DFT (r2SCAN) run on Sm2Ru (Pnma) (remark: 4f moments left out) finished: magnetic moment = 0.00 μB/formula unit